Calculated properties

| Crystal | Space group | Case | Functional | Result |
|---|---|---|---|---|
| monoclinic C$_{7}$H$_{6}$O$_{2}$ | #14 | - | hybrid DFT (HSE06) | calculated minimum direct band gap 3.92 eV; calculated E$_{gap}$ with SO coupling 3.89 eV |
| low-pressure Mg$_{3}$BN$_{3}$ | - | Si incorporated on the B sublattice | hybrid DFT (HSE06) | (+/0) defect level above the top of the valence band 0.45 eV; (+/0) defect level below the bottom of the conduction band 2.08 eV; (0/−) defect level above the top of the valence band 1.40 eV; (0/−) defect level below the bottom of the conduction band 1.14 eV |